compound & symmetry & theory & remark & magnetic moment per formula unit [μB] \\
\hline
MnPdGe2 & P2_1 & r2SCAN & - & 0.00 \\
Pd3Tl & Fm-3m & r2SCAN & - & 0.00 \\
PbCuTiH6 & F-43m & r2SCAN & another spin order may be lower & 0.85 \\
Nb3Au & Pm-3n & r2SCAN & the magnetic order is undecided & 0.7 \\
ZrNb2ON4 & Cmcm & r2SCAN & - & 0.00 \\
PbZr11N16 & Pm & r2SCAN & - & 0.00 \\
NiCr2S4 & C2/m & PBEsol & other calculations of this phase find no net moment & 4.26 \\
RuCu4Ag4 & I4/mmm & HISS & another spin order may be lower & 1.84 \\
Ce2YCd9 & Immm & SCAN+rVV10 & another spin order may be lower & 2.26 \\
FeCo2Ga & Fm-3m & r2SCAN & - & 5.15 \\
CeRuAl & P-62m & r2SCAN & - & 0.00 \\
NdPtSn & P-62m & r2SCAN & 4f moments left out & 0.00 \\
W2Se3S4 & C2 & r2SCAN+rVV10 & - & 0.00 \\
Sr3OsO6 & P-1 & r2SCAN & - & 0.00 \\
BaW24Al4Ge2B24 & P-42m & r2SCAN & - & 0.00 \\
BN & P6_3/mmc & r2SCAN+rVV10 & - & 0.00 \\